DFT results

trigonal Zn$_2$HgCd$_3$Te$_6$ (space group P3m1), at 1.5 gigapascals; DFT-PBEsol; lowest optical phonon frequency at Γ (imaginary shown as negative): 15.79 cm-1
orthorhombic ordered Sn$_{0.875}$Ge$_{0.125}$O$_2$(110) (space group Immm), top layer 4 O, then Sn$_3$Ge and, on the other side, top layer 4 O, then 4 Sn; DFT-r2SCAN; mean surface energy γ: 1.38 J m-2; mean tensile surface stress averaged over in-plane directions: 2.0 N/m
CaLa2H8 (space group Immm); DFT-r2SCAN; energy above the convex hull: 6 meV atom⁻¹; cohesive energy: 3.29 eV per atom; crystal density: 4.25 g cm⁻³
orthorhombic CdTbFrSe$_3$ (space group Cmcm); r2SCAN+rVV10; effective mass of holes in the a direction: 0.37 mₑ; c-axis hole effective mass: 1.4 mₑ; b-axis hole mass m$_h$,b: 4.2 mₑ
indium nitride (11$\bar{2}$0) covered by hafnium(0001); r2SCAN+rVV10; shortest interfacial contact distance: 2.01 angstrom; potential step due to the interface dipole: -0.10 eV
tetragonal CrCu$_2$Cs$_2$S$_4$ (space group P4$_2$/mcm); DFT-r2SCAN; on-site magnetic moment m_Cr: 1.91 Bohr magnetons
a-Si$_2$Ta$_2$O$_9$–monolayer molybdenum ditelluride interface; r2SCAN with hybrid band edges (remark: a learned potential made the glass; this method failed its lab check); conduction-band edge of the insulator above that of the semiconductor: 0.762 eV; valence-band edge of the semiconductor above that of the insulator: 4.623 eV
tetragonal In$_4$Pt$_4$Ba (space group P4$_2$/nmc); DFT-r2SCAN; Ba 5p electron count per atom (filled states): 6.0; mean energy of the filled barium 5p states measured from the Fermi level: -13.83 eV; Pt 5d electron count per atom (filled states): 9.1; mean energy of the filled platinum 5d states measured from the Fermi level: -3.01 eV; In 5s electron count per atom (filled states): 1.2; mean energy of the filled indium 5s states measured from the Fermi level: -5.88 eV
orthorhombic MnBa$_2$S$_3$ (space group Pnma); DFT-r2SCAN; formation energy per atom: -2.03 eV per atom
monoclinic Nb$_2$AuSe$_6$ (space group C2/m); r2SCAN+rVV10; ρλ along the worst axis: 243 ×10⁻¹⁶ Ω m²
monoclinic FeMn$_2$YSr$_2$O$_9$ (space group P2$_1$/c); r2SCAN+U; crystal density: 5.70 g cm⁻³; energy relative to competing phases: 15 meV atom⁻¹
scandium oxysulfide (0001) covered by copper(100); r2SCAN+rVV10; shortest interfacial contact distance: 2.02 angstrom; potential step due to the interface dipole: 0.836 eV